- Cd2HgSeTe2 in Cm, (010) surface, 9.0 Å film: N12-SX E_vac − E_CBM 3.74 eV
- Cu₂ScO₄(101) slab in I4₁/a, tetragonal, top layer O, then ScO, from the bulk band edges: HSE06 hybrid DFT E_vac − E_CBM 4.82 eV
- MgW₂O₆(210) slab in Pmn2₁, orthorhombic, top layer O, then O and W₂O, from the bulk band edges: HSE06 hybrid DFT E_vac − E_CBM 4.82 eV
- Zr₃Pd₄Bi₂Sb₂(101) slab in I4̄2m, tetragonal, top layer Pd, then ZrSb, from the bulk band edges: r2SCAN meta-GGA E_vac − E_CBM 3.69 eV
- BaAuSbTe3 in P21/m, (010) surface, 4.4 Å film: r2SCAN meta-GGA E_vac − E_CBM 3.69 eV
- NiInGaF6 in P312, (11-22) surface, ending in F over NiInGaF4, from the bulk band edges: HSE06 hybrid DFT E_vac − E_CBM 2.52 eV
- MgHg₂S₃(010) slab in Cmc2₁, orthorhombic, top layer S, then MgHg₂S₂, from the bulk band edges: HSE06 hybrid DFT E_vac − E_CBM 4.85 eV
- GeV₂O₄F₂(110) slab in Pnma, orthorhombic, top layer O, then V, from the bulk band edges: HSE06 hybrid DFT E_vac − E_CBM 3.23 eV
- MgHg₂Cd₂Se₅(100) slab in I4̄m2, tetragonal, top layer MgHg₂Cd₂Se₅, then MgHg₂Cd₂Se₅, from the bulk band edges: r2SCAN+rVV10 E_vac − E_CBM 5.26 eV
- CaFe2O4-type SrY₂O₄(100) slab, top layer a half layer of Sr, then O, from the bulk band edges: HSE06 hybrid DFT E_vac − E_CBM -0.81 eV
- TiMo2S5Se in Cm, sheet, 2 layers: HSE06+D3(BJ) (remark: doubtful: this k-mesh is coarse for a metal) E_vac − E_CBM 5.87 eV
- La₃MnGaS₇(112̄0) slab in P6₃, hexagonal, top layer La, then LaS₂, from the bulk band edges: HSE06 hybrid DFT E_vac − E_CBM 1.54 eV
- stillwellite-type BaBAsO₅(112̄0) slab, top layer a half layer of O, then BaAs (out of BaBAs), 2 O and 2 B, from the bulk band edges: HSE06 hybrid DFT E_vac − E_CBM 2.24 eV
- TbNbO₄(111̄) slab in C2/c, monoclinic, top layer O, then Tb, from the bulk band edges: r2SCAN meta-GGA (remark: 4f levels left out) E_vac − E_CBM 1.72 eV
- L-Mg₂NF(110) slab, t_film = 7.4 Å: DFT (PBEsol) E_vac − E_CBM 3.62 eV
- Sr3HfTi2O9 in P-3m1, (01-11) surface, ending in Sr3O3 over HfTi2O6, from the bulk band edges: HSE06 hybrid DFT E_vac − E_CBM 0.99 eV